Within OFR2, W4MoAl (P4/mmm) is found to have a cell volume (Z = 1) of 92.96 Å³.

NbSi2O6 (C222) was studied in SevenNet-l3i5 (machine-learned potential), where its volume of the conventional unit cell (18 atoms) equals 311.3 Å³ and its volume per atom equals 17.29 Å³.